{"formula": "orthorhombic Rh2Cu3Zn3", "sg": "Pmmm", "xc": "r²SCAN", "ρ × λ (worst axis) [×10⁻¹⁶ Ω m²]": 14.9}
{"formula": "tetragonal Mg2NiAu", "sg": "P4/mmm", "xc": "r²SCAN", "ρ × λ (worst axis) [×10⁻¹⁶ Ω m²]": 11.8}
{"formula": "orthorhombic Zr2Cr3Ru", "sg": "Cmcm", "xc": "r²SCAN", "ρ × λ (worst axis) [×10⁻¹⁶ Ω m²]": 24.4, "current spin polarization [%]": -21}
{"formula": "orthorhombic Zn2Ga5Al2", "sg": "Ima2", "xc": "r²SCAN", "ρ × λ (worst axis) [×10⁻¹⁶ Ω m²]": 14.9}
{"formula": "monoclinic YMg3Pd", "sg": "P21/m", "xc": "r²SCAN", "ρ × λ (worst axis) [×10⁻¹⁶ Ω m²]": 22.0}
{"formula": "tetragonal Ni2RhInB", "sg": "P4/mmm", "xc": "r²SCAN", "ρ × λ (worst axis) [×10⁻¹⁶ Ω m²]": 13.8}
{"formula": "rhombohedral Ca3Cu8Ga", "sg": "R3m", "xc": "r²SCAN", "ρ × λ (worst axis) [×10⁻¹⁶ Ω m²]": 19.5}
{"formula": "triclinic FeCr3(PO4)6", "sg": "P1", "xc": "r2SCAN+U", "ρ × λ (worst axis) [×10⁻¹⁶ Ω m²]": 473, "current spin polarization [%]": 100}
{"formula": "monoclinic Zr2Co2Ni", "sg": "C2/c", "xc": "r²SCAN", "ρ × λ (worst axis) [×10⁻¹⁶ Ω m²]": 30.2}
{"formula": "Ca2Rh5GaP2", "sg": "P4/mbm", "xc": "r²SCAN", "ρ × λ (worst axis) [×10⁻¹⁶ Ω m²]": 61.8}
{"formula": "tetragonal Mg2IrPd", "sg": "P4/mmm", "xc": "r²SCAN", "ρ × λ (worst axis) [×10⁻¹⁶ Ω m²]": 14.4}
{"formula": "tetragonal Hf2NbIr", "sg": "P4/mmm", "xc": "r²SCAN", "ρ × λ (worst axis) [×10⁻¹⁶ Ω m²]": 19.6}
{"formula": "orthorhombic Sr2TlSi2", "sg": "Cmmm", "xc": "r²SCAN", "ρ × λ (worst axis) [×10⁻¹⁶ Ω m²]": 31.4}
{"formula": "monoclinic Mg3In4Sn", "sg": "C2/m", "xc": "r²SCAN", "ρ × λ (worst axis) [×10⁻¹⁶ Ω m²]": 13.1}
{"formula": "monoclinic La6Rh2In", "sg": "C2/m", "xc": "r²SCAN", "ρ × λ (worst axis) [×10⁻¹⁶ Ω m²]": 25.3}
{"formula": "hexagonal Y3Mg3Ir2Al", "sg": "P-62m", "xc": "r²SCAN", "ρ × λ (worst axis) [×10⁻¹⁶ Ω m²]": 32.0}
{"formula": "CaZnGe", "sg": "P-6m2", "xc": "r²SCAN", "ρ × λ (worst axis) [×10⁻¹⁶ Ω m²]": 79.4}
{"formula": "orthorhombic Rb2Ta3S6", "sg": "Cmc21", "xc": "r²SCAN", "ρ × λ (worst axis) [×10⁻¹⁶ Ω m²]": 563}
{"formula": "trigonal Ba3CaZn8", "sg": "P3m1", "xc": "r²SCAN", "ρ × λ (worst axis) [×10⁻¹⁶ Ω m²]": 29.6}
{"formula": "monoclinic HfCrSb4", "sg": "Cm", "xc": "r²SCAN", "ρ × λ (worst axis) [×10⁻¹⁶ Ω m²]": 51.1}
{"formula": "orthorhombic Ag2BiTe3", "sg": "Cmcm", "xc": "r2SCAN+rVV10", "ρ × λ (worst axis) [×10⁻¹⁶ Ω m²]": 23.1}
{"formula": "V2CoRh", "sg": "P4/mmm", "xc": "r²SCAN", "ρ × λ (worst axis) [×10⁻¹⁶ Ω m²]": 12.3}
{"formula": "rhombohedral Mn2CrVSe6", "sg": "R3", "xc": "r²SCAN", "ρ × λ (worst axis) [×10⁻¹⁶ Ω m²]": 60.4, "current spin polarization [%]": 100}
{"formula": "monoclinic NiRh5Ga6", "sg": "C2/m", "xc": "r²SCAN", "ρ × λ (worst axis) [×10⁻¹⁶ Ω m²]": 21.7}
{"formula": "rhombohedral Ni2Sb3", "sg": "R-3c", "xc": "r²SCAN", "ρ × λ (worst axis) [×10⁻¹⁶ Ω m²]": 18.0}
{"formula": "hexagonal Y3IrPd2Sn3", "sg": "P-62m", "xc": "r²SCAN", "ρ × λ (worst axis) [×10⁻¹⁶ Ω m²]": 26.8}
{"formula": "tetragonal Ca2MnIr4Ga3", "sg": "P-4m2", "xc": "r²SCAN", "ρ × λ (worst axis) [×10⁻¹⁶ Ω m²]": 65.3}
{"formula": "tetragonal Mg2Hf2Zr", "sg": "I4/mmm", "xc": "r²SCAN", "ρ × λ (worst axis) [×10⁻¹⁶ Ω m²]": 48.3}
{"formula": "monoclinic TiVMo4", "sg": "C2/m", "xc": "r²SCAN", "ρ × λ (worst axis) [×10⁻¹⁶ Ω m²]": 10.9}
{"formula": "Hf3Co2NiGa3", "sg": "P-62m", "xc": "r²SCAN", "ρ × λ (worst axis) [×10⁻¹⁶ Ω m²]": 36.7}
{"formula": "orthorhombic RuGe", "sg": "Pnma", "xc": "r²SCAN", "ρ × λ (worst axis) [×10⁻¹⁶ Ω m²]": 16.3}
{"formula": "orthorhombic YCuGa2", "sg": "Cmmm", "xc": "r²SCAN", "ρ × λ (worst axis) [×10⁻¹⁶ Ω m²]": 15.6}